Calculated properties

B2 IrAl [Pm-3m], at 8 GPa
functional: PBEsol
remark: without LO-TO splitting
highest optical phonon frequency at Γ: 313 1/cm

HfTaMo6 [Amm2]
functional: r2SCAN
remark: metallic, and in good metals electrons carry most of the heat
B/G: 2.55
longitudinal speed of sound: 5.53 km s⁻¹
v_t: 2.80 km s⁻¹
mean sound velocity v_m: 3.14 km s⁻¹
Debye temperature: 368 K
theoretical minimum κ_L: 0.96 W/m·K

trigonal Tl2CdO2 [P-3m1, #164]
functional: HSE06
calculated smallest direct gap: 2.00 eV

Zr10Ir3Pt3 [P-62m]
functional: r2SCAN, for its lowest face
surface formation energy per unit area: 1.66 J m⁻²
Φ: 3.90 eV